BaTa2Se6 in P-31m
functional: r²SCAN+rVV10
unit cell volume: 265.1 Å³
number of formula units Z: 1